First-principles data

Cr2Rh6Pd (C2/m) | DFT (r2SCAN) | smallest rhodium–rhodium separation d$_{min}$: 2.65 Å | closest Cr–Rh contact distance: 2.67 Å | closest Rh–Pd contact distance: 2.69 Å
Ba-Ca-Ni compound Ba$_3$CaNi (Pm$\bar{3}$m) | DFT (r2SCAN) | closest Ba–Ni contact distance: 3.10 Å | closest Ba–Ca contact distance: 4.39 Å
TiTaCAs (P$\bar{6}$m2) | DFT (r2SCAN) | closest Ti–C contact distance: 2.19 Å | closest Ta–C contact distance: 2.22 Å | closest Ti–As contact distance: 2.60 Å | closest Ta–As contact distance: 2.64 Å
C$_{18}$H$_{30}$N$_8$NiO$_{10}$ (P$\bar{1}$) | r²SCAN+rVV10 | closest Ni–O contact distance: 2.07 Å
Cu$_2$AlSeS$_2$ (Cc) | DFT (r2SCAN) | closest Cu–S contact distance: 2.24 Å | closest Al–S contact distance: 2.25 Å | closest Cu–Se contact distance: 2.36 Å
Sr-Cu-Au compound Sr$_2$Cu$_5$Au$_{12}$ (R$\bar{3}$m) | DFT (r2SCAN) | smallest copper–copper separation d$_{min}$: 2.54 Å | closest Cu–Au contact distance: 2.61 Å | closest Sr–Au contact distance: 3.28 Å
manganese aluminum carbide Mn$_3$AlC (Pm$\bar{3}$m) | DFT (r2SCAN) | closest Mn–C contact distance: 1.98 Å | closest Mn–Al contact distance: 2.80 Å
orthorhombic CuTa$_2$O$_6$ (Pmmm) | DFT (r2SCAN) | closest Ta–O contact distance: 1.92 Å | closest Cu–O contact distance: 1.96 Å
Ce$_2$H$_2$BrCl$_3$ (P3m1) | r²SCAN+rVV10 | closest Ce–H contact distance: 2.30 Å | closest Ce–Cl contact distance: 2.89 Å | closest H–Br contact distance: 3.01 Å
C$_5$H$_5$O$_4$Cl (P$\bar{1}$) | r²SCAN+rVV10 | closest H–O contact distance: 1.01 Å | closest C–H contact distance: 1.08 Å | closest C–O contact distance: 1.23 Å | smallest carbon–carbon separation d$_{min}$: 1.34 Å | closest C–Cl contact distance: 1.73 Å
NaDyTe2 (R-3m) | r²SCAN+rVV10 | closest Dy–Te contact distance: 3.08 Å | closest Na–Te contact distance: 3.21 Å
sodium uranium plutonium sulfide Na$_2$UPuS$_4$ (P2/m) | DFT (r2SCAN) | closest U–S contact distance: 2.81 Å | closest Pu–S contact distance: 2.82 Å | closest Na–S contact distance: 2.94 Å
Ca-Au-Zn compound CaAu$_6$Zn$_4$ (P$\bar{6}$m2) | DFT (r2SCAN) | closest Au–Zn contact distance: 2.55 Å | closest Ca–Au contact distance: 3.23 Å
Hf2TaRu5Si2 (P4/mbm) | DFT (r2SCAN) | closest Ru–Si contact distance: 2.36 Å | closest Ta–Ru contact distance: 2.69 Å | closest Hf–Si contact distance: 2.75 Å
Ti-Pd-Pt-Al compound Ti$_2$PdPtAl$_2$ (P$\bar{6}$m2) | DFT (r2SCAN) | closest Pd–Al contact distance: 2.55 Å | closest Pt–Al contact distance: 2.55 Å | smallest titanium–titanium separation d$_{min}$: 2.67 Å
KNi2S2 (I4/mmm) | DFT (r2SCAN) | closest Ni–S contact distance: 2.28 Å | closest K–S contact distance: 3.27 Å
Ca2FeMoO6 (No. 12) | r²SCAN+U | closest Fe–O contact distance: 2.06 Å
beta-V2N (P-31m) | DFT (r2SCAN) | closest V–N contact distance: 1.98 Å
Ca2Ni4SnSi (P-3m1) | DFT (r2SCAN) | closest Ni–Si contact distance: 2.42 Å | closest Ni–Sn contact distance: 2.43 Å | closest Ca–Ni contact distance: 2.73 Å
barium palladium arsenide BaPd$_8$As$_4$ (I4/m) | DFT (r2SCAN) | closest Pd–As contact distance: 2.37 Å | closest Ba–As contact distance: 3.62 Å
scandium vanadium nitride ScVN$_2$ (R$\bar{3}$m) | DFT (r2SCAN) | closest V–N contact distance: 2.12 Å | closest Sc–N contact distance: 2.19 Å
Na2ZnBr4 (Pnma) | r²SCAN+rVV10 | closest Zn–Br contact distance: 2.38 Å | closest Na–Br contact distance: 2.89 Å
RbMg(CO$_3$)$_2$ (C2/c) | DFT (r2SCAN) | closest C–O contact distance: 1.27 Å | closest Mg–O contact distance: 2.01 Å | closest Rb–O contact distance: 2.78 Å
UCs2Br6 (Fm-3m) | r²SCAN+U | closest U–Br contact distance: 2.79 Å | closest Cs–Br contact distance: 3.97 Å